Simulation summary

r2SCAN+rVV10 with HSE06 band edges predicts that the orthorhombic Co2Si (100)/orthorhombic GeAsSe (001) interface (remark: this method failed a lab check: a barrier's change between two metals on one substrate) has an electron barrier height of 1.23 eV and a hole barrier height of 1.05 eV.

r2SCAN+rVV10 gives monoclinic Sr8P2N3 [C2/m] a principal component of the electric field gradient at the phosphorus site of -3.02 ×10²¹ V/m² and a P quadrupolar asymmetry parameter ηQ of 0.19.

DFT-r2SCAN gives a neutral magnesium monovacancy (VMg) (next to 5 Se and 1 Te) in triclinic Mg2Pb2Se3Te [P1] (32-site supercell) a theoretical widest band gap in the vicinity of the Fermi level of 1.445 eV and a theoretical gap between the highest occupied and lowest unoccupied levels of 0.000 eV.

MS1 gives tetragonal Nb3Ru4Cu [I4/mmm] a N(E) within ~0.2 eV of EF of 0.280 states/eV per atom.

r2SCAN+rVV10 gives monoclinic K2CeCdS4 [P2/m] a V/N of 25.4 Å^3/atom.

DFT-r2SCAN predicts that monoclinic AgCrTeO6 [Cc] (at 300 kelvin) has a lattice thermal conductivity along the a axis within a single 100 nm grain of 5.4 W/(m K), a phonon thermal conductivity in the b direction inside one 100 nm grain of 4.9 W/(m K) and an intragrain lattice thermal conductivity along c for a grain size of 100 nm of 2.2 W/(m K).

DFT-r2SCAN predicts that tetragonal Hf5FeCo4 [P4/mmm] has a 11 component of the elastic stiffness tensor in Voigt notation of 273 GPa, a 12 component of the elastic stiffness tensor in Voigt notation of 90.4 GPa, a 13 component of the elastic stiffness tensor in Voigt notation of 91.1 GPa, a 33 component of the elastic stiffness tensor in Voigt notation of 275 GPa, a 44 component of the elastic stiffness tensor in Voigt notation of 77.5 GPa and a 66 component of the elastic stiffness tensor in Voigt notation of 78.4 GPa.

DFT-r2SCAN gives CaHf(SO4)3 [R3c] a number of 5d electrons per hafnium atom in filled states of 1.7, a barycentre of the filled part of the Hf 5d band referenced to the valence band edge Ev of -4.63 eV, a number of 3p electrons per sulfur atom in filled states of 1.2, a barycentre of the filled part of the S 3p band referenced to the valence band edge Ev of -6.09 eV, a number of 2p electrons per oxygen atom in filled states of 4.9 and a barycentre of the filled part of the O 2p band referenced to the valence band edge Ev of -2.83 eV.

DFT-r2SCAN predicts that tetragonal YCu2GaAl [P4/nmm] has a reflectance trough wavelength of 530 nm and a R at the reflectance dip of 40 %.

DFT-r2SCAN predicts that monoclinic BaZrGe2O7 [C2] has an electron effective mass along a direction 20° from the reciprocal axis c* of 0.45 mₑ, a conduction-band effective mass at 11° from [10−1] of 0.54 mₑ and an electron effective mass along b of 0.61 mₑ.

r2SCAN+rVV10 predicts that Ba2BiBr [R-3m] has a number of 4p electrons per bromine atom in filled states of 5.8 and a barycentre of the filled part of the Br 4p band referenced to the valence band edge Ev of -4.48 eV.

DFT-r2SCAN predicts that hexagonal La3Pd2CuAl3 [P-62m] has a minimum Cu–Al interatomic distance of 2.65 Å, a minimum Pd–Al interatomic distance of 2.96 Å and a minimum La–Pd interatomic distance of 3.04 Å.